Computed values

| Crystal | Space group | Theory | Result |
|---|---|---|---|
| NbTa2Ge2Si4 | Fmm2 | PET-OMAD-S (machine-learned potential) | conventional cell volume (36 atoms) 537.5 Å³ |
| Mo4AgB4Sb | I-42m | PBEsol | conventional cell volume (Z = 4) 506.4 Å³; volume per atom 12.66 Å³ |
| YNiZn4 | P-6m2 | r2SCAN | conventional cell volume 94.50 Å³; number of atoms in the cell 6; volume per atom 15.75 Å³ |
| Ca4In2N | I41/amd | PBEsol | conventional cell volume 675.9 Å³; number of atoms in the cell 28; volume per atom 24.14 Å³ |
| Zr6FeRu5 | Immm | r2SCAN | conventional cell volume 411.6 Å³; number of formula units Z 2; volume per atom 17.15 Å³ |
| MgCd2(PO4)2 | P-1 | r2SCAN+U | conventional cell volume 167.3 Å³; number of formula units Z 1 |
| Sn2GeSi5 | P3m1 | TPSS | conventional cell volume 194.1 Å³; number of atoms in the cell 8 |
| RaIBr | Pnma | r2SCAN+rVV10 | conventional cell volume (12 atoms) 472.7 Å³ |
| BaCa | P63/mmc | PET-MAD-S 1.6 (machine-learned potential) | conventional cell volume 210.2 Å³; number of formula units Z 2 |
| Cd4BeSe5 | I-4 | r2SCAN+rVV10 | conventional cell volume (20 atoms) 511.8 Å³ |
| Nb6Mo5Al | Immm | PBEsol | conventional cell volume (Z = 2) 391.4 Å³ |
| KMgAlF6 | P4mm | r2SCAN | conventional cell volume (Z = 1) 118.2 Å³ |
| SrCuZnF7 | P2_1/c | HSE06 | conventional cell volume 512.0 Å³; number of atoms in the cell 40 |
| PdNi | C2/m | PBEsol | conventional cell volume (8 atoms) 100.8 Å³ |
| Ti4AuSiN2 | P-6m2 | r2SCAN | conventional cell volume 102.4 Å³; number of atoms in the cell 8; volume per atom 12.80 Å³ |
| InAlSb2 | R-3m | PBE | conventional cell volume (hexagonal axes) 318.4 Å³; number of atoms in the cell 12; volume per atom 26.54 Å³ |
| C8N4S3 | P2_1/c | r2SCAN+rVV10 | conventional cell volume 922.2 Å³; number of formula units Z 4; volume per atom 15.37 Å³ |
| Pt3Zn | P-6m2 | PBEsol | conventional cell volume (4 atoms) 58.38 Å³ |
| Hf3TiPd2 | P4mm | TM | conventional cell volume 108.9 Å³; number of formula units Z 1 |
| SrCa2I6 | P-31m | r2SCAN+rVV10 | conventional cell volume 381.4 Å³; number of formula units Z 1 |
| MnFe2TcO6 | Pc | r2SCAN+U | conventional cell volume 216.4 Å³; number of formula units Z 2; volume per atom 10.82 Å³ |
| Na2KS3 | Amm2 | PET-OMAD-S (machine-learned potential) | conventional cell volume (24 atoms) 593.1 Å³ |
| wurtzite gallium(III) phosphide | - | PBEsol | conventional cell volume (4 atoms) 80.39 Å³ |
| Nb2Os | P-3m1 | HSE06 | conventional cell volume 97.59 Å³; number of formula units Z 2; volume per atom 16.27 Å³ |
| TaNb3O8 | Cmmm | PBE | conventional cell volume 288.5 Å³; number of formula units Z 2 |
| KAg3HfSe4 | P-43m | PBEsol+SOC | conventional cell volume (Z = 1) 259.4 Å³ |
| SbO(PO4) | C2/c | r2SCAN | conventional cell volume 348.9 Å³; number of formula units Z 4 |
| caesium bifluoride | I4/mcm | PBE+D3 | conventional cell volume (16 atoms) 310.9 Å³; volume per atom 19.43 Å³ |
| yttrium dialuminide | P6_3/mmc | PBEsol | conventional cell volume 238.3 Å³; number of atoms in the cell 12 |
| SrCaPd2Au8 | Imm2 | HSE06 | conventional cell volume 493.7 Å³; number of formula units Z 2 |
| Au2AsPO8 | C2 | LDA | conventional cell volume 336.3 Å³; number of atoms in the cell 24; volume per atom 14.01 Å³ |
| NbAl | Cmmm | MS1 | conventional cell volume 66.65 Å³; number of atoms in the cell 4 |